[r²SCAN] In₂Ga₂Sn (space group #12): bare conduction-electron plasma energy E_p = 8.79 eV, minimum unscreened ħω_p over polarizations = 7.57 eV, energy of the lowest-lying plasmon = 12.35 eV, −ε′/ε″ (633 nm) = 1.7, fraction of incident sunlight absorbed by an opaque specimen = 13 %, luminous transmittance T_lum for a 10 nm thin film = 12 %
[r²SCAN] LaAu9Ga3 (space group C2/m): bare conduction-electron plasma energy E_p = 4.70 eV, minimum unscreened ħω_p over polarizations = 4.32 eV, energy of the lowest-lying plasmon = 11.28 eV, −ε′/ε″ (633 nm) = 0.85, fraction of incident sunlight absorbed by an opaque specimen = 30 %, luminous transmittance T_lum for a 10 nm thin film = 29 %
[r²SCAN] HfFe₄B₂ (space group #136): bare conduction-electron plasma energy E_p = 3.82 eV, minimum unscreened ħω_p over polarizations = 3.71 eV, energy of the lowest-lying plasmon = 20.36 eV, −ε′/ε″ (633 nm) = 0.15, fraction of incident sunlight absorbed by an opaque specimen = 40 %, luminous transmittance T_lum for a 10 nm thin film = 23 %
[r²SCAN] ScHfNi₂Sn₂ (space group #156): bare conduction-electron plasma energy E_p = 2.56 eV, minimum unscreened ħω_p over polarizations = 2.31 eV, energy of the lowest-lying plasmon = 15.83 eV, fraction of incident sunlight absorbed by an opaque specimen = 53 %, luminous transmittance T_lum for a 10 nm thin film = 24 %, energy width ΔE of the hyperbolic window = 0.00 eV
[r²SCAN] Hf₅B₆ (space group #65): bare conduction-electron plasma energy E_p = 4.27 eV, minimum unscreened ħω_p over polarizations = 2.83 eV, energy of the lowest-lying plasmon = 21.46 eV, fraction of incident sunlight absorbed by an opaque specimen = 49 %, luminous transmittance T_lum for a 10 nm thin film = 34 %, energy width ΔE of the hyperbolic window = 0.00 eV
[r²SCAN] YGa (space group Cmcm): bare conduction-electron plasma energy E_p = 3.23 eV, minimum unscreened ħω_p over polarizations = 2.60 eV, energy of the lowest-lying plasmon = 13.41 eV, fraction of incident sunlight absorbed by an opaque specimen = 52 %, luminous transmittance T_lum for a 10 nm thin film = 35 %, energy width ΔE of the hyperbolic window = 0.00 eV
[r²SCAN] Ni₇ZnAs₂ (space group #139): bare conduction-electron plasma energy E_p = 4.05 eV, minimum unscreened ħω_p over polarizations = 3.78 eV, energy of the lowest-lying plasmon = 17.08 eV, −ε′/ε″ (633 nm) = 0.46, fraction of incident sunlight absorbed by an opaque specimen = 36 %, luminous transmittance T_lum for a 10 nm thin film = 27 %
[r²SCAN] LaPtInGa2 (space group P4/nmm): bare conduction-electron plasma energy E_p = 4.71 eV, minimum unscreened ħω_p over polarizations = 2.87 eV, energy of the lowest-lying plasmon = 12.99 eV, −ε′/ε″ (633 nm) = 0.14, fraction of incident sunlight absorbed by an opaque specimen = 39 %, luminous transmittance T_lum for a 10 nm thin film = 20 %
[r²SCAN] BaNiRhCu (space group R3m): bare conduction-electron plasma energy E_p = 3.00 eV, minimum unscreened ħω_p over polarizations = 1.61 eV, energy of the lowest-lying plasmon = 6.52 eV, −ε′/ε″ (633 nm) = 0.06, fraction of incident sunlight absorbed by an opaque specimen = 46 %, luminous transmittance T_lum for a 10 nm thin film = 27 %
[r2SCAN+rVV10] Sn₄BiSb₂ (space group #166): bare conduction-electron plasma energy E_p = 6.02 eV, minimum unscreened ħω_p over polarizations = 4.86 eV, energy of the lowest-lying plasmon = 14.34 eV, −ε′/ε″ (633 nm) = 1.9, fraction of incident sunlight absorbed by an opaque specimen = 14 %, luminous transmittance T_lum for a 10 nm thin film = 14 %
[r²SCAN] NdCd (space group Pm-3m): bare conduction-electron plasma energy E_p = 3.99 eV, energy of the lowest-lying plasmon = 8.72 eV, −ε′/ε″ (633 nm) = 0.11, fraction of incident sunlight absorbed by an opaque specimen = 45 %, luminous transmittance T_lum for a 10 nm thin film = 29 %, mean imaginary dielectric constant ε₂ due to interband transitions at wavelengths of 800 to 2500 nm = 26
[r²SCAN] Y₃Rh₉B₂As (space group #164): bare conduction-electron plasma energy E_p = 2.41 eV, minimum unscreened ħω_p over polarizations = 2.30 eV, energy of the lowest-lying plasmon = 13.00 eV, fraction of incident sunlight absorbed by an opaque specimen = 45 %, luminous transmittance T_lum for a 10 nm thin film = 19 %, energy width ΔE of the hyperbolic window = 0.00 eV
[r²SCAN] La2RuC4 (space group Ibam): bare conduction-electron plasma energy E_p = 1.74 eV, minimum unscreened ħω_p over polarizations = 1.08 eV, energy of the lowest-lying plasmon = 13.50 eV, fraction of incident sunlight absorbed by an opaque specimen = 57 %, luminous transmittance T_lum for a 10 nm thin film = 30 %, energy width ΔE of the hyperbolic window = 0.00 eV
[r²SCAN] CoNi₄Zn₅ (space group #123): bare conduction-electron plasma energy E_p = 5.48 eV, minimum unscreened ħω_p over polarizations = 5.20 eV, energy of the lowest-lying plasmon = 13.48 eV, −ε′/ε″ (633 nm) = 0.52, fraction of incident sunlight absorbed by an opaque specimen = 38 %, luminous transmittance T_lum for a 10 nm thin film = 35 %
[r²SCAN] KTl₃(CO₃)₄ (space group #155): bare conduction-electron plasma energy E_p = 1.78 eV, minimum unscreened ħω_p over polarizations = 1.59 eV, energy of the lowest-lying plasmon = 1.29 eV, width of the transparency window above the plasmon = 0.83 eV, fraction of incident sunlight absorbed by an opaque specimen = 80 %, luminous transmittance T_lum for a 10 nm thin film = 80 %
[r²SCAN] MgPdAl (space group #62): bare conduction-electron plasma energy E_p = 5.69 eV, minimum unscreened ħω_p over polarizations = 4.84 eV, energy of the lowest-lying plasmon = 15.59 eV, −ε′/ε″ (633 nm) = 0.97, fraction of incident sunlight absorbed by an opaque specimen = 28 %, luminous transmittance T_lum for a 10 nm thin film = 32 %